First-principles data

Ta$_{2}$SrSi$_{4}$O$_{14}$ [Pc] by r2SCAN => unit cell volume 596.4 Å³, number of formula units Z 2, volume per atom 14.20 Å³
2H-TaS$_{2}$ [P6$_{3}$/mmc] by PBE+D3(BJ) => volume of the unit cell (Z = 2) 113.5 Å³
NiTa [Cmcm] by r2SCAN+rVV10 => unit cell volume (Z = 4) 113.3 Å³
TiCs$_{2}$Te$_{3}$ [Cmcm] by PBE => unit-cell volume (Z = 4) 1283 Å³